* GaNi12Ti3 (P-6m2, no. 187): DFT (r2SCAN) unit cell volume 180.6 Å³, number of formula units Z 1
* Mo3Si4 (I4/mmm, no. 139): DFT (r2SCAN) conventional cell volume (14 atoms) 191.5 Å³, volume per atom 13.68 Å³
* ZrZn3S5 (Pmc2_1, no. 26): r2SCAN+rVV10 unit cell volume 1488 Å³, number of formula units Z 8
* MgAl2NbO6 (R32): DFT-PBEsol cell volume V (hexagonal axes) 280.9 Å³, number of atoms in the cell 30